Computed values

CeSe2Cl2 (C2/m) was studied in r²SCAN+rVV10, where its monolayer thickness excluding van der Waals radii equals 4.33 Å, its bulk interlayer spacing equals 6.25 Å and its closest atomic contact between neighboring layers equals 3.43 Å. Within r2SCAN, Al2FeMn (Pmmm) is found to have an ε″ (interband, 0.5 eV) of 31, an ε″ (interband, 0.75 eV) of 38, an ε″ (interband, 1 eV) of 23, an ε″ (interband, 1.25 eV) of 22, an ε″ (interband, 1.5 eV) of 21 and an ε″ (interband, 2 eV) of 18. Zn4RhLa5 (P4/mmm) was studied in r2SCAN, where its N_5d(EF) of La in states/(eV·La atom) equals 1.22, its N_4f(EF) of La in states/(eV·La atom) equals 0.12, its N_4d(EF) of Rh in states/(eV·Rh atom) equals 0.33 and its N_3d(EF) of Zn in states/(eV·Zn atom) equals 0.019. K4B10O19H4 (C2/c) was studied in r2SCAN, where its modulus of rigidity (G) equals 20.7 GPa, its Young's modulus equals 52.3 GPa, its Poisson's ratio ν equals 0.26, its crystal density equals 2.34 g/cm^3, its bulk modulus (K) equals 34.7 GPa and its universal anisotropy equals 1.4. Within r²SCAN+U+rVV10, C4H12N2O10P2V2 (P21/c) is found to have a distance between the nearest nitrogen and hydrogen atoms of 1.03 Å, a distance between the nearest hydrogen and carbon atoms of 1.08 Å, a distance between the nearest phosphorus and oxygen atoms of 1.53 Å and a distance between the nearest vanadium and oxygen atoms of 1.60 Å. Within r2SCAN, RuBaSi (P4/nmm) is found to have an atomic volume of 29.8 Å^3/atom. Within r²SCAN+rVV10, NiBa2As2 (C2/m) (remark: metallic, and in good metals electrons carry most of the heat) is found to have a B/G of 1.76, a longitudinal wave speed cL of 3.89 km/s, a transverse speed of sound of 2.21 km/s, a Debye sound velocity vD of 2.46 km/s, a Debye temperature of 244 K and a minimum lattice thermal conductivity of 0.51 W/(m·K). Within r2SCAN, AgNiTe2 (R-3m) is found to have an atomic volume of 21.7 Å^3/atom. Li3PSe4 (Pmn21) was studied in PBEsol, where its modulus of rigidity (Hill average) equals 9.08 GPa, its VRH-averaged elastic modulus E equals 24.52 GPa, its Poisson's ratio from the Hill-averaged bulk and shear moduli equals 0.350, its longitudinal wave speed cL in a polycrystal equals 3.412 km/s, its transverse acoustic velocity vT in polycrystalline form equals 1.640 km/s and its θD^el equals 194.2 K. Within r²SCAN and r²SCAN+rVV10, Sb2Se2S (R3m) is found to have a static dielectric constant κ of 163.0. Within r2SCAN, TaMg2LaN4 (Pmn21) is found to have a second-order elastic constant C44 of 41.9 GPa, a second-order elastic constant C55 of 63.5 GPa and a second-order elastic constant C66 of 55.9 GPa. a W3Be gate on amorphous HfO2 was studied in r²SCAN with HSE06 band edges (remark: a learned potential made the glass; doubtful), where its p-type barrier height equals 4.108 eV. Within HSE03, Pd5VAs (P4/mmm) is found to have an average DOS within approximately ±0.4 eV of the Fermi level of 0.285 states/eV per atom, a spin polarisation in the vicinity of the Fermi level of 36.56 % and a largest on-site spin moment of 2.036 μ_B. CdCuSi3As5 (P1) was studied in r²SCAN+rVV10, where its magnetic moment per atom equals 0.00 Bohr magnetons per atom. Within r2SCAN, InAg2Ca8 (Cm) is found to have an E_f of -0.22 eV/atom. Within r²SCAN+U and HSE06, Ba2HfMoO6 (I4/mmm) is found to have an electronic dielectric constant of 4.93, an ε0 − ε∞ of 24.5, a n of 2.22, a birefringence of 0.010, a reflectivity below the band gap of 0.143 and an electronic polarizability αe of 19.1 Å³ per formula unit. Within r²SCAN+U, TaCoSr3O7 (Aea2) is found to have a ΔE_hull of 26 meV/atom, a crystal density of 6.30 g/cm^3 and a formation energy with SOC of -2.889 eV/atom. L21 InHfPd2 was studied in r2SCAN, where its ħω_max equals 21 meV. Ni2As (Immm) was studied in LDA, where its atomic volume equals 12.3 Å^3/atom. Within PBEsol, Bi2Mn3Sr2O2 (I4/mmm) (AFM, alternating (100) planes) is found to have an atomic volume of 19.3 Å^3/atom. Ba2Pd (I41/amd) was studied in PBEsol, where its atomic volume equals 42.6 Å^3/atom. Within r2SCAN, the (310) surface of LaAg8Al4 (I4/mmm) is found to have a surface energy of 1.15 J/m^2. Within GW (G0W0@r²SCAN), Na3HF2 (Immm) (uniaxial [001] strain of +0.8%) is found to have a computed Eg of 8.38 eV. Within r²SCAN+D3(BJ), W3NbS3Se5 (P3m1) is found to have an atomic volume of 19.8 Å^3/atom.